Computed values

Gd2S3-type Y2O3, V_Y, 4c site (0.18, 0.25, 0.2) by hybrid DFT (HSE06) -> transition level above valence band (-1/-3) 0.99 eV, transition level below conduction band (-1/-3) 3.29 eV
CdBe2Se3 (space group Fdd2, orthorhombic), H_i by hybrid DFT (HSE06) -> transition level above valence band (+1/-1) 1.55 eV, transition level below conduction band (+1/-1) 1.80 eV
tetragonal BaTiO3 (space group P4mm, tetragonal), Cr_i by DD-RSH-CAM (remark: By its imaginary polar vibration the perfect crystal would distort at 0 K, and these numbers are for the undistorted form) -> transition level above valence band (+4/+3) 0.33 eV, transition level below conduction band (+4/+3) 4.01 eV, transition level above valence band (+3/+2) 1.91 eV, transition level below conduction band (+3/+2) 2.43 eV
In2(CN2)3 (space group R-3c, rhombohedral), Si_N by hybrid DFT (HSE06) (remark: further charges may be stable) -> transition level above valence band (+3/+1) 2.09 eV, transition level below conduction band (+3/+1) 1.28 eV, transition level above valence band (+1/-1) 2.27 eV, transition level below conduction band (+1/-1) 1.09 eV
monoclinic HfO2 (space group P21/c), Ba on Hf's site next to W on Hf's site by hybrid DFT (HSE06) (remark: the host may rearrange around Ba_Hf–W_Hf(+2)) -> transition level above valence band (+2/+1) 0.53 eV, transition level below conduction band (+2/+1) 5.16 eV
hexagonal La2O3, V_O, 2d (1/3, 2/3, z) with z = 0.65 by r2SCAN with HSE06 band edges (remark: further charges may be stable) -> transition level above valence band (+2/+1) 3.73 eV, transition level below conduction band (+2/+1) 1.56 eV, transition level above valence band (+1/0) 4.47 eV, transition level below conduction band (+1/0) 0.82 eV
Mg2TiO4 (space group P4122), Al on Ti's site by r2SCAN with HSE06 band edges -> transition level above valence band (+1/0) 0.96 eV, transition level below conduction band (+1/0) 4.28 eV, transition level above valence band (0/-1) 1.20 eV, transition level below conduction band (0/-1) 4.03 eV
Li3TlTiS4 (space group P-43m), F on S's site by hybrid DFT (HSE06) -> transition level above valence band (+1/0) 2.53 eV, transition level below conduction band (+1/0) 1.07 eV